We ran PBEsol on ordered Sn0.0625Ge0.125Si0.8125 (space group P-42m) and found that its conventional cell volume is 337.8 Å³ and its number of atoms in the cell is 16.
When BaLaAuS2Se (space group Cmcm) is calculated with PBEsol, the conventional cell volume is 630.2 Å³ and the number of atoms in the cell is 24.
When Zn8SeS6O (space group F-43m) is calculated with LDA, the conventional cell volume (64 atoms) is 1157 Å³ and the volume per atom is 18.07 Å³.
When ZnTiN2 (zinc titanium nitride) (space group P3m1) is calculated with r2SCAN, the conventional cell volume is 42.32 Å³, the number of formula units Z is 1 and the volume per atom is 10.58 Å³.